Formula & Space group & Theory & Remark & Result \\
\hline
Mg2Hg2TeSe3 & Fmm2 & GGA-PBEsol & - & conventional cell volume (32 atoms) 928.3 Å³ \\
AuRuC$_2$O$_6$ & R$\bar{3}$ & MACE-MPA-0 (machine-learned potential) & doubtful: it relaxed to a cell whose proportions differ from the given one's by over 8% & unit cell volume (hexagonal axes) 353.1 Å³; number of formula units Z 3 \\